Computed values

## CoSe2 (P-3m1)
r2SCAN+rVV10 results
average net Bader charge per Co atom: 0.52 e
average net Bader charge per Se atom: -0.26 e